chalcopyrite SnMgAs2, (001) face, a half-occupied layer of As termination above MgSn by r2SCAN+rVV10 => perpendicular relaxation of the outermost arsenic atoms away from the slab's central plane 0.11 Å